Calculations on LuAgCs₂Cl₆ [Fm3̄m] with r²SCAN+rVV10 yield a Cs-site Vzz of 0.00 ×10²¹ V/m², an Ag-site Vzz of 0.00 ×10²¹ V/m², a Lu-site Vzz of 0.00 ×10²¹ V/m², a Cl-site Vzz of 6.45 ×10²¹ V/m², an EFG asymmetry parameter η at the Cl site of 0.00 and an unsigned quadrupole coupling constant (QCC) of Cl of 12.7 MHz.